DFT-r2SCAN predicts that orthorhombic GaIrLaCa (Amm2) has a principal EFG component Vzz at the Ca site of 1.44 ×10²¹ V/m², a η of the EFG at Ca of 0.98, a magnitude of the Ca quadrupole coupling constant of 1.42 MHz, a highest Ca NQR frequency of 0.274 MHz and a principal EFG component Vzz at the La site of -4.94 ×10²¹ V/m².
DFT-r2SCAN predicts that hexagonal In3NiCa3Si2 (P-62m) has a principal EFG component Vzz at the Ca site of -0.90 ×10²¹ V/m², a η of the EFG at Ca of 0.09, a magnitude of the Ca quadrupole coupling constant of 0.892 MHz, a highest Ca NQR frequency of 0.191 MHz, a principal EFG component Vzz at the Ni site of 5.17 ×10²¹ V/m² and a η of the EFG at Ni of 0.00.
DFT-r2SCAN gives monoclinic PaBaPN4 (P21/m) a principal EFG component Vzz at the Ba site of 10.5 ×10²¹ V/m², a η of the EFG at Ba of 0.92, a magnitude of the Ba quadrupole coupling constant of 60.2 MHz, a highest Ba NQR frequency of 34.0 MHz, a principal EFG component Vzz at the Pa site of 39.3 ×10²¹ V/m² and a η of the EFG at Pa of 0.24.
r²SCAN+U gives monoclinic CrTlF4 (C2/c) a principal EFG component Vzz at the Tl site of -6.54 ×10²¹ V/m², a η of the EFG at Tl of 0.30, a principal EFG component Vzz at the Cr site of -5.29 ×10²¹ V/m², a η of the EFG at Cr of 0.11, a magnitude of the Cr quadrupole coupling constant of 19.2 MHz and a highest Cr NQR frequency of 9.61 MHz.
DFT-r2SCAN predicts that monoclinic InNaAs2O7 (C2/c) has a principal EFG component Vzz at the Na site of 1.41 ×10²¹ V/m², a η of the EFG at Na of 0.32, a magnitude of the Na quadrupole coupling constant of 3.56 MHz, a highest Na NQR frequency of 1.81 MHz, a principal EFG component Vzz at the In site of 2.86 ×10²¹ V/m² and a η of the EFG at In of 0.56.
DFT-r2SCAN gives tetragonal Al2CS (P-4m2) a principal EFG component Vzz at the Al site of -5.76 ×10²¹ V/m², a η of the EFG at Al of 0.59, a magnitude of the Al quadrupole coupling constant of 20.4 MHz, a highest Al NQR frequency of 5.78 MHz, a principal EFG component Vzz at the C site of -0.67 ×10²¹ V/m² and a η of the EFG at C of 0.00.
DFT-r2SCAN gives orthorhombic Ga6Ti5Hf (Immm) a principal EFG component Vzz at the Hf site of 8.52 ×10²¹ V/m², a η of the EFG at Hf of 0.16, a magnitude of the Hf quadrupole coupling constant of 695 MHz and a highest Hf NQR frequency of 148 MHz.
DFT-r2SCAN gives orthorhombic BeHf (Cmcm) a principal EFG component Vzz at the Hf site of 7.81 ×10²¹ V/m², a η of the EFG at Hf of 0.79, a magnitude of the Hf quadrupole coupling constant of 636 MHz, a highest Hf NQR frequency of 127 MHz, a principal EFG component Vzz at the Be site of 0.35 ×10²¹ V/m² and a η of the EFG at Be of 0.10.